DFT results

At the r2SCAN+U level, NiLi2F5 (Cm) shows a density of 3.40 g cm⁻³.
At the r²SCAN level, VBaN2 (P4/nmm) shows a density of 5.80 g cm⁻³.
According to r²SCAN, PdMn3B4 (Pmmn) has a density of 7.29 g cm⁻³, a decomposition energy ΔEd (compound minus competing phases) of 88 meV/atom, a crystal binding energy relative to isolated atoms of 5.14 eV atom⁻¹ and a density of states at the Fermi level of 0.34 per eV per atom.
According to r2SCAN+rVV10, NaGeNSe (Pca21) has a density of 4.38 g cm⁻³, a decomposition energy ΔEd (compound minus competing phases) of 33 meV/atom and a crystal binding energy relative to isolated atoms of 3.83 eV atom⁻¹.
At the r2SCAN+rVV10 level, AuCoO2 (R-3m) shows a density of 11.03 g cm⁻³, a decomposition energy ΔEd (compound minus competing phases) of -67 meV/atom and a crystal binding energy relative to isolated atoms of 4.59 eV atom⁻¹.
According to r²SCAN, OsMgGe2 (Cmcm) has a density of 9.37 g cm⁻³, a decomposition energy ΔEd (compound minus competing phases) of 19 meV/atom, a crystal binding energy relative to isolated atoms of 4.54 eV atom⁻¹ and a density of states at the Fermi level of 0.14 per eV per atom.
According to r2SCAN+rVV10, TlMn3AlO8 (Cm) has a density of 6.43 g cm⁻³, a decomposition energy ΔEd (compound minus competing phases) of -32 meV/atom and a crystal binding energy relative to isolated atoms of 5.24 eV atom⁻¹.
According to r²SCAN, FeRh2Zn (P4/mmm) has a density of 10.25 g cm⁻³, a decomposition energy ΔEd (compound minus competing phases) of 43 meV/atom, a crystal binding energy relative to isolated atoms of 4.61 eV atom⁻¹ and a density of states at the Fermi level of 0.35 per eV per atom.
According to r²SCAN, Ta3Rh (Pm-3m) has a density of 15.71 g cm⁻³, a nearest-neighbor distance averaged over all atoms of 2.889 Å, a cell parameter a of 4.086 Å and an average distance from the Ta site to its 12 nearest neighbors of 2.889 Å.
At the r2SCAN+rVV10 level, Bi2PdK2 (Cmcm) shows a density of 6.00 g cm⁻³, a decomposition energy ΔEd (compound minus competing phases) of -10 meV/atom and a crystal binding energy relative to isolated atoms of 2.73 eV atom⁻¹.
At the r2SCAN+rVV10 level, Li2Mn3Te4 (I-42m) shows a density of 4.46 g cm⁻³, a decomposition energy ΔEd (compound minus competing phases) of 15 meV/atom and a crystal binding energy relative to isolated atoms of 3.38 eV atom⁻¹.
At the r²SCAN level, Nb2LiO4 (P-3m1) shows a density of 5.58 g cm⁻³, a decomposition energy ΔEd (compound minus competing phases) of 153 meV/atom, a crystal binding energy relative to isolated atoms of 6.22 eV atom⁻¹ and a density of states at the Fermi level of 0.38 per eV per atom.